Calculated properties

According to r2SCAN+rVV10, Rb3K4AgCl8 (space group C2/m, #12) has a VB1–VB2 splitting of 0.28 eV.
At the r2SCAN level, SrSnS3 (space group Cmcm, #63) shows a VB1–VB2 splitting of 0.17 eV.
According to r2SCAN, Be4H7Cl (space group Pmn21, #31) has a VB1–VB2 splitting of 0.00 eV.
According to r2SCAN, KMgH2F (space group P4/mmm) has a VB1–VB2 splitting of 2.61 eV.
According to r2SCAN+rVV10, C11H12ClFN2O2 (space group P-1) has a VB1–VB2 splitting of 0.04 eV.
According to r2SCAN+rVV10, BiInAl2Se6 (space group C2/c, #15) has a VB1–VB2 splitting of 0.19 eV.
At the r2SCAN level, Hg2Zn2O2(SeO4)2·H2O (space group Pbcm, #57) shows a VB1–VB2 splitting of 0.00 eV.
According to r2SCAN, CaGeO3 wollastonite has a VB1–VB2 splitting of 0.03 eV.